Q: What does VASP (PBEsol) give for Cu<sub>2</sub>O (dopant: Li, doping density: 10^19/cm³, growth: 1020 °C at anion share 0.25)?
A: The acceptor ionization energy is 0.145 eV.